Computed values

formula, space group, case, functional, result, experiment
Sc2PN, No. 123, external pressure of 1.5 GPa, PBEsol, lowest optical-branch frequency at the BZ center (negative for an imaginary mode) -157.6 cm^-1, -
Sc3Co6CdIn2, C2/m, -, PBEsol, lowest optical-branch frequency at the BZ center (negative for an imaginary mode) 73.71 cm^-1, -
SrAg2Se2, No. 164, -, vdW-DF-C09, lowest optical-branch frequency at the BZ center (negative for an imaginary mode) 61.01 cm^-1, -
InAl3PSb3, R3m, on the lattice of GaAl3PSb3, r2SCAN, lowest optical-branch frequency at the BZ center (negative for an imaginary mode) 39.99 cm^-1, -
RbIrSe2, No. 166, -, r2SCAN, "lowest optical-branch frequency at the BZ center (negative for an imaginary mode) 72.03 cm^-1; lattice thermal conductivity at 300 K, averaged over x, y and z 6.591 W/(m·K); phonon thermal conductivity κph in the plane normal to c at 300 K 8.655 W/(m·K); average lattice thermal conductivity of the isotopically pure crystal at 300 K 6.777 W/(m·K)", -
KMnSe2, No. 119, -, r2SCAN, lowest optical-branch frequency at the BZ center (negative for an imaginary mode) 75.08 cm^-1, -
BaLaRu2Ge2, No. 99, -, HSE06, lowest optical-branch frequency at the BZ center (negative for an imaginary mode) 77.32 cm^-1, -
Y5SbBi4, No. 71, -, SevenNet-l3i5 (machine-learned potential), lowest optical-branch frequency at the BZ center (negative for an imaginary mode) 32.07 cm^-1, -
Sc8CuRuRh2, I4/mmm, -, r2SCAN, lowest optical-branch frequency at the BZ center (negative for an imaginary mode) 69.02 cm^-1, -
ZnHg3Se2Te2, No. 35, -, LDA, lowest optical-branch frequency at the BZ center (negative for an imaginary mode) 19.51 cm^-1, -
MgHfPd2, Fm-3m, -, LDA, lowest optical-branch frequency at the BZ center (negative for an imaginary mode) 112.9 cm^-1, -
CuAgTe4O10, No. 2, -, MACE-MPA-0+D3(BJ) (machine-learned potential), lowest optical-branch frequency at the BZ center (negative for an imaginary mode) 60.37 cm^-1, -
TiPdNiGa, No. 216, -, PBEsol, lowest optical-branch frequency at the BZ center (negative for an imaginary mode) 88.46 cm^-1, -
SrCd2O3, No. 71, -, SevenNet-0 (machine-learned potential), lowest optical-branch frequency at the BZ center (negative for an imaginary mode) -120.7 cm^-1, -
B4PAsSb2, Amm2, -0.75% biaxial strain in the (010) plane, r2SCAN, "lowest optical-branch frequency at the BZ center (negative for an imaginary mode) 101.3 cm^-1; lattice thermal conductivity at 300 K, averaged over x, y and z 172.7 W/(m·K); average lattice thermal conductivity of the isotopically pure crystal at 300 K 208.9 W/(m·K)", -
TiZn, P4/nmm, -, r2SCAN, lowest optical-branch frequency at the BZ center (negative for an imaginary mode) 141.9 cm^-1, -
BeZn3S4, No. 215, -, r2SCAN+D3(BJ), lowest optical-branch frequency at the BZ center (negative for an imaginary mode) 96.48 cm^-1; average high-frequency dielectric constant 5.329; n∞ (orientational average) 2.308; ne − no 0.000, -
α-VIr, -, "ε_[010] = +1.2%, uniaxial", HSE06, lowest optical-branch frequency at the BZ center (negative for an imaginary mode) 128.0 cm^-1, -
HfAuCu, No. 129, -, PET-OMat-S (machine-learned potential), lowest optical-branch frequency at the BZ center (negative for an imaginary mode) 64.17 cm^-1, -
HfPbO4, No. 47, -, PBEsol, "lowest optical-branch frequency at the BZ center (negative for an imaginary mode) 44.15 cm^-1; lattice thermal conductivity at 300 K, averaged over x, y and z 9.511 W/(m·K); average lattice thermal conductivity of the isotopically pure crystal at 300 K 9.531 W/(m·K)", -
ScPdGa, Cmcm, -, SevenNet-0 (machine-learned potential), lowest optical-branch frequency at the BZ center (negative for an imaginary mode) 51.53 cm^-1, -
In3PAs2, No. 36, -, r2SCAN, "lowest optical-branch frequency at the BZ center (negative for an imaginary mode) 45.36 cm^-1; lattice thermal conductivity at 300 K, averaged over x, y and z 32.82 W/(m·K); average lattice thermal conductivity of the isotopically pure crystal at 300 K 32.88 W/(m·K)", -
In5NP2As2, No. 160, -, r2SCAN, lowest optical-branch frequency at the BZ center (negative for an imaginary mode) 33.22 cm^-1, -
SrAg5, No. 191, (11-20) plane strained biaxially by +3%, LDA, lowest optical-branch frequency at the BZ center (negative for an imaginary mode) 44.62 cm^-1, -
CGe2Si5, Pmm2, -, GFN1-xTB (tight binding), lowest optical-branch frequency at the BZ center (negative for an imaginary mode) 77.18 cm^-1, -
C14H12N2O4, No. 2, external pressure of 1.5 GPa, PET-OMAD-S+D3(BJ) (machine-learned potential), lowest optical-branch frequency at the BZ center (negative for an imaginary mode) 73.54 cm^-1, -
Cd5S2SeTe2, No. 160, -, PET-OMat-S (machine-learned potential), lowest optical-branch frequency at the BZ center (negative for an imaginary mode) 23.46 cm^-1, -
Ti6HfAl, No. 187, -, PBEsol, lowest optical-branch frequency at the BZ center (negative for an imaginary mode) 85.64 cm^-1, -
YPt2Ag, No. 139, -, PET-OMAD-S (machine-learned potential), lowest optical-branch frequency at the BZ center (negative for an imaginary mode) 105.5 cm^-1, -
MgZn2SSe2, No. 156, -, r2SCAN, lowest optical-branch frequency at the BZ center (negative for an imaginary mode) -36.02 cm^-1, -
KBe2BO3F2, No. 155, "under biaxial strain of -2.25% in the (10-10) plane, other dimensions fixed", PBEsol, lowest optical-branch frequency at the BZ center (negative for an imaginary mode) 65.21 cm^-1; average high-frequency dielectric constant 2.255; n∞ (orientational average) 1.502, "unstrained KBe2BO3F2 (R32): refractive index 1.41 (at 400 nm, along c)"
CaHg2ZnS4, No. 156, -, PBEsol, "lowest optical-branch frequency at the BZ center (negative for an imaginary mode) 19.87 cm^-1; lattice thermal conductivity at 300 K, averaged over x, y and z 1.172 W/(m·K); phonon thermal conductivity κph in the plane normal to c at 300 K 1.513 W/(m·K); average lattice thermal conductivity of the isotopically pure crystal at 300 K 1.177 W/(m·K)", -